When a neutral Pt vacancy in PtS2 in R-3m (Pt-rich) is calculated with r2SCAN+rVV10, the change in total magnetization is 0.0 Bohr magnetons.

We ran r2SCAN+U on a neutral oxygen vacancy defect (Va_O) in orthorhombic VCaO3 in Pnma (8d (0.22, 0.53, 0.7), O-rich chemical potentials) and found that its change in total magnetization is 0.0 Bohr magnetons.

We ran r²SCAN on a neutral oxygen vacancy defect (Vac_O) in strontium ruthenium oxide SrRu2O8 in R-3 (at (0.06, 0.26, 0.61), Wyckoff 18f, μ_O at the O-rich limit) and found that its change in total magnetization is 2 Bohr magnetons.